Simulation summary

Q: What does r2SCAN+rVV10 give for amorphous Ta70Hf22Nb8 oxide (remark: a learned potential made the glass)?
A: The electronic dielectric constant is 4.26 and the static dielectric constant is 18.8.

Q: What does r2SCAN+rVV10 give for amorphous Hf51Al49 oxynitride with 36% N (remark: a learned potential made the glass)?
A: The electronic dielectric constant is 4.66 and the static dielectric constant is 17.6.

Task: estimate the r2SCAN+rVV10 result for amorphous Si82Al18 oxynitride with 67% N (remark: a learned potential made the glass).
Answer: electronic dielectric constant 3.56 and static dielectric constant 7.80

Q: What does r2SCAN+rVV10 give for amorphous Sn76In24 oxide (remark: a learned potential made the glass)?
A: The electronic dielectric constant is 4.46 and the static dielectric constant is 16.2.

Task: estimate the r2SCAN+rVV10 result for glassy Si0.81Sr0.19O0.94N0.58 (remark: a learned potential made the glass).
Answer: electronic dielectric constant 3.01 and static dielectric constant 7.81

Q: What does r2SCAN+rVV10 give for glassy Se51As40In9 (remark: a learned potential made the glass)?
A: The electronic dielectric constant is 9.24 and the static dielectric constant is 18.8.

Task: estimate the r2SCAN+rVV10 result for glassy Si0.62Mg0.38O0.57N0.7 (remark: a learned potential made the glass).
Answer: electronic dielectric constant 3.39 and static dielectric constant 9.79

Q: What does r2SCAN+rVV10 give for amorphous Ta74Ge17Ti9 oxide (remark: a learned potential made the glass)?
A: The electronic dielectric constant is 4.15 and the static dielectric constant is 18.3.

Q: What does r2SCAN+rVV10 give for glassy ZnO-Ga2O3-WO3 (molar ratio 65.2:12.4:22.5) (remark: a learned potential made the glass)?
A: The electronic dielectric constant is 3.75 and the static dielectric constant is 12.3.

Q: What does r2SCAN+rVV10 give for amorphous Hf56Zr44 oxide (remark: a learned potential made the glass)?
A: The electronic dielectric constant is 4.54 and the static dielectric constant is 23.8.

Q: What does r2SCAN+rVV10 give for glassy Si0.64Al0.36O0.69N0.75 (remark: a learned potential made the glass)?
A: The electronic dielectric constant is 3.36 and the static dielectric constant is 8.02.

Task: estimate the r2SCAN+rVV10 result for glassy As28Se28Ge26Te18 (remark: a learned potential made the glass).
Answer: electronic dielectric constant 11.6 and static dielectric constant 15.8

Task: estimate the r2SCAN+rVV10 result for glassy HfO2-Al2O3-ZrO2-SiO2 (molar ratio 52.6:14.3:19.4:13.7) (remark: a learned potential made the glass).
Answer: electronic dielectric constant 3.87 and static dielectric constant 16.2

Q: What does r2SCAN+rVV10 give for glassy In2O3-Ga2O3-SnO2-ZnO (molar ratio 62.1:10.3:15.5:12.1) (remark: a learned potential made the glass)?
A: The electronic dielectric constant is 4.35 and the static dielectric constant is 15.5.

Q: What does r2SCAN+rVV10 give for amorphous Zn58Ga24Mg18 oxide (remark: a learned potential made the glass)?
A: The electronic dielectric constant is 3.75 and the static dielectric constant is 12.6.

Task: estimate the r2SCAN+rVV10 result for glassy SiO2-B2O3-Al2O3 (molar ratio 75:16.2:8.8) (remark: a learned potential made the glass).
Answer: electronic dielectric constant 2.16 and static dielectric constant 4.06